DFT (r2SCAN) gives Tl3HgCd2F9 (P-3m1) a Cd 4d orbital occupancy per atom of 9.9, a barycentre of the filled part of the Cd 4d band referenced to the valence band edge Ev of -5.49 eV, a F 2p orbital occupancy per atom of 5.7 and a barycentre of the filled part of the F 2p band referenced to the valence band edge Ev of -2.51 eV.
r²SCAN+rVV10 predicts that C20H14F4O4 (P-1) has a F 2p orbital occupancy per atom of 5.3 and a barycentre of the filled part of the F 2p band referenced to the valence band edge Ev of -5.58 eV.